- Sr$_{8}$Ca intermetallic (space group I4/mmm, tetragonal), (001) facet, film 5.9 angstroms in thickness: HSE06 work function Φ 2.43 eV